First-principles data

formula, space group, functional, C_abs/V of a small sphere in water (400–700 nm) [μm²/μm³], C_abs/V of a small sphere in water (700–1350 nm) [μm²/μm³]
Sb5 Se1, Imm2, r2SCAN+rVV10, 8.6, 1.7
Ge1 Hf1 Se1, P4/nmm, DFT (r2SCAN), 11, 6.7
Al2 Au2 Ca1 Zn1, P-3m1, DFT (r2SCAN), 14, 3.5
Ga2 Pt3 S2, R-3m, DFT (r2SCAN), 18, 7.4
Nb6WPt, I4/mmm, DFT (r2SCAN), 12, 3.0
Ca5 Mg1, Cmmm, DFT (r2SCAN), 75, 5.2
As1 Ge3 La2 Pd4, P4mm, DFT (r2SCAN), 21, 8.8
Bi2 Te1 Zr3, Cmcm, DFT (r2SCAN), 13, 4.0
Ge3 Nb1 Ni12, P4/mmm, DFT (r2SCAN), 13, 2.5
Ba3 Ga9 Pt2, Immm, DFT (r2SCAN), 17, 5.0
Au1 In1 Pd1 Pt1, Pmmm, DFT (r2SCAN), 17, 3.3
Mg2CuIn, I4/mmm, DFT (r2SCAN), 11, 2.0
Co2MnAl, P4/mmm, DFT (r2SCAN), 9.5, 7.0
Ac2Ni2I, P-6m2, r2SCAN+rVV10, 20, 5.2
P1 S2 Sc3, Immm, DFT (r2SCAN), 18, 23
Ni1 Pb3 Zr5, P6_3/mcm, DFT (r2SCAN), 13, 6.0
Sb1 Se3 Sn1, P2_1/m, r2SCAN+rVV10, 7.6, 3.2
Ga10 La2 Zn1, I4/mmm, DFT (r2SCAN), 10, 3.1
Cd1 Hf2, I4/mmm, DFT (r2SCAN), 13, 4.6
LaMnO3, Pm-3m, r2SCAN+U, 13, 22
Ir2 Y2 Zn3, C2/m, DFT (r2SCAN), 20, 5.2
C1 P1 Ru2 Tb1, Cmcm, DFT (r2SCAN), 13, 5.4
Ag6 Pt7, R-3m, DFT (r2SCAN), 19, 3.5
La2 Pt1 Si1, P2_1/m, DFT (r2SCAN), 18, 6.5